InBP2 in #115 | DFT (PBE) | unit cell volume 72.21 Å³ | number of formula units Z 1 | volume per atom 18.05 Å³
Pa2N3H in #12 | DFT (r2SCAN) | unit cell volume 316.6 Å³ | number of atoms in the cell 24
wurtzite CdTe in P63mc | PBE+SOC | unit cell volume 143.4 Å³ | number of atoms in the cell 4 | volume per atom 35.86 Å³
Na2HgGeO4 in Pmn21 | DFT (r2SCAN) | unit cell volume 235.8 Å³ | number of formula units Z 2
Ag2BaGeS4 in #121 | r²SCAN+rVV10 | unit cell volume 371.5 Å³ | number of formula units Z 2 | volume per atom 23.22 Å³
CsSnP in R3m | MACE-MPA-0 (machine-learned potential) | unit cell volume (hexagonal axes, 9 atoms) 301.6 Å³ | volume per atom 33.51 Å³
calcium tin zinc oxide (CaSnZn2O4) in #25 | MACE-MPA-0 (machine-learned potential) | unit cell volume 134.9 Å³ | number of atoms in the cell 8 | volume per atom 16.86 Å³
PdCoNi intermetallic in #156 | EAM (force field) | unit cell volume 37.65 Å³ | number of atoms in the cell 3
Rb2BrCl5 in #166 | r²SCAN+rVV10 | unit cell volume (hexagonal axes, 24 atoms) 684.2 Å³
Mg2SSe in #156 | BLYP | unit cell volume (4 atoms) 104.6 Å³
RuRh3 intermetallic in #65 | PET-MAD-S 1.6 (machine-learned potential) | unit cell volume (Z = 2) 108.7 Å³
ScFe2 intermetallic in #227 | DFT (r2SCAN) | unit cell volume 348.7 Å³ | number of formula units Z 8